{"compound": "orthorhombic BaCu(PO4)F", "space_group": "P2_12_12_1, #19", "system": "at 300 kelvin", "method": "r2SCAN meta-GGA", "cubic forces at classical thermal displacements percent of harmonic": 14, "four phonon percent of heat carrying phonons scattering": 10, "tunnelling percent of conductivity": 20}
{"compound": "trigonal ZnIrAsO6", "space_group": "P-31c, #163", "system": "at 600 kelvin", "method": "r2SCAN meta-GGA", "cubic forces at classical thermal displacements percent of harmonic": 17, "four phonon percent of heat carrying phonons scattering": 14, "tunnelling percent of conductivity": 13}
{"compound": "LiAlAs2O7", "space_group": "C2", "system": "at 600 K", "method": "r2SCAN meta-GGA", "cubic forces at classical thermal displacements percent of harmonic": 20, "four phonon percent of heat carrying phonons scattering": 23, "tunnelling percent of conductivity": 31}
{"compound": "Cu2InGaSe4", "space_group": "I-42m", "system": "at 300 K", "method": "r2SCAN meta-GGA", "cubic forces at classical thermal displacements percent of harmonic": 22, "four phonon percent of heat carrying phonons scattering": 15, "tunnelling percent of conductivity": 2}
{"compound": "tetragonal RhTaO4", "space_group": "I4_1md, #109", "system": "at 600 kelvin", "method": "r2SCAN meta-GGA", "cubic forces at classical thermal displacements percent of harmonic": 20, "four phonon percent of heat carrying phonons scattering": 9, "tunnelling percent of conductivity": 8}
{"compound": "cubic ZrAuIn", "space_group": "F-43m, #216", "system": "at 600 kelvin", "method": "r2SCAN meta-GGA", "cubic forces at classical thermal displacements percent of harmonic": 21, "four phonon percent of heat carrying phonons scattering": 10, "tunnelling percent of conductivity": 1}
{"compound": "wurtzite-stannite copper cadmium germanium sulfide", "space_group": "Pmn2_1, #31", "system": "at 300 kelvin", "method": "r2SCAN meta-GGA", "cubic forces at classical thermal displacements percent of harmonic": 22, "four phonon percent of heat carrying phonons scattering": 16, "tunnelling percent of conductivity": 3}
{"compound": "MnP-type palladium monosilicide", "space_group": "Pnma, #62", "system": "at 300 kelvin", "method": "r2SCAN meta-GGA", "cubic forces at classical thermal displacements percent of harmonic": 19, "four phonon percent of heat carrying phonons scattering": 8, "tunnelling percent of conductivity": 2}
{"compound": "tetragonal AgCuHgSnTe4", "space_group": "I-4, #82", "system": "at 300 kelvin", "method": "r²SCAN+rVV10", "cubic forces at classical thermal displacements percent of harmonic": 25, "four phonon percent of heat carrying phonons scattering": 26, "tunnelling percent of conductivity": 5}
{"compound": "SrTaF7", "space_group": "P21/m", "system": "at 300 K", "method": "r2SCAN meta-GGA", "cubic forces at classical thermal displacements percent of harmonic": 16, "four phonon percent of heat carrying phonons scattering": 22, "tunnelling percent of conductivity": 30}
{"compound": "monoclinic Sr4SeS3", "space_group": "C2/m, #12", "system": "at 600 kelvin", "method": "r²SCAN+rVV10", "cubic forces at classical thermal displacements percent of harmonic": 25, "four phonon percent of heat carrying phonons scattering": 12, "tunnelling percent of conductivity": 6}
{"compound": "Sr3YCoO6", "space_group": "R-3c", "system": "at 600 K", "method": "r²SCAN+U", "cubic forces at classical thermal displacements percent of harmonic": 19, "four phonon percent of heat carrying phonons scattering": 8, "tunnelling percent of conductivity": 16}
{"compound": "triclinic LaB2O4Cl", "space_group": "P-1, #2", "system": "at 600 kelvin", "method": "r2SCAN meta-GGA", "cubic forces at classical thermal displacements percent of harmonic": 19, "four phonon percent of heat carrying phonons scattering": 20, "tunnelling percent of conductivity": 17}
{"compound": "trigonal BaGeV2O8", "space_group": "P-3, #147", "system": "at 600 kelvin", "method": "r2SCAN meta-GGA", "cubic forces at classical thermal displacements percent of harmonic": 20, "four phonon percent of heat carrying phonons scattering": 23, "tunnelling percent of conductivity": 38}
{"compound": "orthorhombic MgGaF5", "space_group": "P2_12_12_1, #19", "system": "at 600 kelvin", "method": "r2SCAN meta-GGA", "cubic forces at classical thermal displacements percent of harmonic": 26, "four phonon percent of heat carrying phonons scattering": 13, "tunnelling percent of conductivity": 36}
{"compound": "α-Al4SiC4", "system": "at 600 kelvin", "method": "r2SCAN meta-GGA", "cubic forces at classical thermal displacements percent of harmonic": 18, "four phonon percent of heat carrying phonons scattering": 7, "tunnelling percent of conductivity": 5}
{"compound": "cubic caesium hexachloroplumbate(IV)", "space_group": "Fm-3m, #225", "system": "at 300 kelvin", "method": "r²SCAN+rVV10", "cubic forces at classical thermal displacements percent of harmonic": 25, "four phonon percent of heat carrying phonons scattering": 14, "tunnelling percent of conductivity": 17}
{"compound": "triclinic Ba2NiTe4O10Cl2", "space_group": "P-1, #2", "system": "at 600 kelvin", "method": "r²SCAN+U", "cubic forces at classical thermal displacements percent of harmonic": 22, "four phonon percent of heat carrying phonons scattering": 16, "tunnelling percent of conductivity": 39}
{"compound": "orthorhombic In2SnSiP4", "space_group": "Fmm2, #42", "system": "at 600 kelvin", "method": "r2SCAN meta-GGA", "cubic forces at classical thermal displacements percent of harmonic": 26, "four phonon percent of heat carrying phonons scattering": 16, "tunnelling percent of conductivity": 3}
{"compound": "La3CuSnSe7", "space_group": "P63", "system": "at 300 K", "method": "r²SCAN+rVV10", "cubic forces at classical thermal displacements percent of harmonic": 19, "four phonon percent of heat carrying phonons scattering": 5, "tunnelling percent of conductivity": 13}
{"compound": "monoclinic Ca4SeS3", "space_group": "P2/c, #13", "system": "at 600 kelvin", "method": "r2SCAN meta-GGA", "cubic forces at classical thermal displacements percent of harmonic": 24, "four phonon percent of heat carrying phonons scattering": 13}
{"compound": "monoclinic Sc2SnTe4", "space_group": "C2/m, #12", "system": "at 300 kelvin", "method": "r²SCAN+rVV10", "cubic forces at classical thermal displacements percent of harmonic": 22, "four phonon percent of heat carrying phonons scattering": 9, "tunnelling percent of conductivity": 8}
{"compound": "orthorhombic Ti3O3N2", "space_group": "Cmc2_1, #36", "system": "at 300 kelvin", "method": "r2SCAN meta-GGA", "cubic forces at classical thermal displacements percent of harmonic": 13, "four phonon percent of heat carrying phonons scattering": 8, "tunnelling percent of conductivity": 9}
{"compound": "MnSiO3", "space_group": "Pbcn", "system": "at 300 K", "method": "r²SCAN+U", "cubic forces at classical thermal displacements percent of harmonic": 14, "four phonon percent of heat carrying phonons scattering": 18, "tunnelling percent of conductivity": 31}
{"compound": "BaSbSe2F", "space_group": "P-1", "system": "at 300 K", "method": "r²SCAN+rVV10", "cubic forces at classical thermal displacements percent of harmonic": 23, "four phonon percent of heat carrying phonons scattering": 16, "tunnelling percent of conductivity": 13}
{"compound": "trigonal BaPt(AsO4)2", "space_group": "P-3, #147", "system": "at 300 kelvin", "method": "r2SCAN meta-GGA", "cubic forces at classical thermal displacements percent of harmonic": 15, "four phonon percent of heat carrying phonons scattering": 16, "tunnelling percent of conductivity": 13}
{"compound": "rhombohedral CdIn4P4Se", "space_group": "R3m, #160", "system": "at 600 kelvin", "method": "r²SCAN+rVV10", "cubic forces at classical thermal displacements percent of harmonic": 26, "four phonon percent of heat carrying phonons scattering": 34, "tunnelling percent of conductivity": 2}
{"compound": "orthorhombic lithium selenogallate", "space_group": "Pna2_1, #33", "system": "at 600 kelvin", "method": "r2SCAN meta-GGA", "cubic forces at classical thermal displacements percent of harmonic": 30, "four phonon percent of heat carrying phonons scattering": 23, "tunnelling percent of conductivity": 4}
{"compound": "monoclinic LiUNbO6", "space_group": "P2_1/c, #14", "system": "at 300 kelvin", "method": "r2SCAN meta-GGA", "cubic forces at classical thermal displacements percent of harmonic": 15, "four phonon percent of heat carrying phonons scattering": 9, "tunnelling percent of conductivity": 17}
{"compound": "monoclinic BaZrSi2O7", "space_group": "P2_1/c, #14", "system": "at 300 kelvin", "method": "r2SCAN meta-GGA", "cubic forces at classical thermal displacements percent of harmonic": 14, "four phonon percent of heat carrying phonons scattering": 7, "tunnelling percent of conductivity": 12}
{"compound": "Li16Ta2ON8", "space_group": "R-3", "system": "at 300 K", "method": "r2SCAN meta-GGA", "cubic forces at classical thermal displacements percent of harmonic": 16, "four phonon percent of heat carrying phonons scattering": 5, "tunnelling percent of conductivity": 20}
{"compound": "tetragonal RbLiS", "space_group": "P4/nmm, #129", "system": "at 300 kelvin", "method": "r2SCAN meta-GGA", "cubic forces at classical thermal displacements percent of harmonic": 21, "four phonon percent of heat carrying phonons scattering": 9, "tunnelling percent of conductivity": 5}